Computed values

| crystal | symmetry | theory | result |
|---|---|---|---|
| BaP8 | P-1 | HSE06+SOC | undoped Seebeck coefficient along the best-conducting direction at 900 K 152 uV/K; 900 K undoped thermopower along the axis of third-highest σ -536 uV/K |
| Pd8AgSn2 | Immm | DFT (r2SCAN) | average net Bader charge per Pd atom -0.23 e; average net Bader charge per Ag atom 0.11 e; average net Bader charge per Sn atom 0.87 e |